DFT results

Compound	Symmetry	Functional	Result
orthorhombic BiMnSe₂Br	Pnma, No. 62	r²SCAN+rVV10	unit cell volume (Z = 4) 510.2 Å³
rhombohedral MgI₂	R-3m, No. 166	DFT (LDA)	unit cell volume (hexagonal axes, 9 atoms) 291.3 Å³; volume per atom 32.37 Å³